Simulation summary

* Mn3V2O8 [No. 212], ion: Cu, by: interstitial, directions: 1: a learned potential (on structures that it relaxed and DFT didn't) migration barrier for interstitial Cu along the easiest path, by a learned potential 1.75 eV